Compound  Space group  Functional  Result
monoclinic Y4Au4SiGe3  No. 8  r2SCAN  unit-cell volume 499.6 Å³; number of formula units Z 2
monoclinic Ba3Ag2P4  No. 12  HSE06  conventional cell volume (Z = 2) 454.2 Å³
trigonal NiPdNpO6  No. 163  r2SCAN+U  cell volume V 207.9 Å³; number of atoms in the cell 18
monoclinic Ag5SbS4  No. 9  r2SCAN+rVV10  cell volume (Z = 4) 822.8 Å³; volume per atom 20.57 Å³
CdZnSSe  Pmc21  MACE-MPA-0 (machine-learned potential)  unit cell volume 198.9 Å³; number of atoms in the cell 8
TiV2TaC4  Pmm2  r2SCAN  unit cell volume 78.52 Å³; number of formula units Z 1
hexagonal TaMoC2  No. 187  PBEsol  cell volume 42.82 Å³; number of formula units Z 1
Ga2AlAsTe3  Cm  HSE06  volume of the unit cell (14 atoms) 403.7 Å³
LiGe6  Cmcm  PET-OMat-S (machine-learned potential)  unit cell volume 642.9 Å³; number of formula units Z 4
C15 HfNi2  No. 227  PBEsol  volume of the unit cell 317.9 Å³; number of formula units Z 8
cubic IrPS  No. 198  PET-OMat-S (machine-learned potential)  unit cell volume (12 atoms) 184.4 Å³; volume per atom 15.36 Å³
hexagonal ZrCuSn  No. 187  PET-MAD-S 1.6 (machine-learned potential)  cell volume (Z = 2) 113.0 Å³
cubic Ni4AlGe3  No. 229  mBEEF  volume of the conventional unit cell (Z = 2) 192.8 Å³
In2SbAs  P-4m2  PET-OMat-S (machine-learned potential)  volume of the conventional unit cell 132.2 Å³; number of atoms in the cell 4
trigonal TiMoTaC3  No. 156  MACE-MPA-0 (machine-learned potential)  cell volume 63.56 Å³; number of atoms in the cell 6; volume per atom 10.59 Å³
Zr3TiZnAl3  Pm  PET-OMat-S (machine-learned potential)  unit cell volume (Z = 1) 147.2 Å³